First-principles data

PBEsol predicts that TlGaP2 (R3m) has a volume of the conventional unit cell (hexagonal axes) of 281.0 Å³ and a number of atoms in the cell of 12. r2SCAN gives D024 TiPd3 (P6_3/mmc) a unit cell volume of 236.2 Å³ and a number of formula units Z of 4. PBEsol predicts that ordered Hg0.5Cd0.5S (R3m) has a volume of the unit cell (hexagonal axes) of 301.9 Å³, a number of atoms in the cell of 12 and a volume per atom of 25.16 Å³. HSE06 predicts that CdIn2SiP4 (I-4) has a cell volume V of 374.1 Å³ and a number of formula units Z of 2.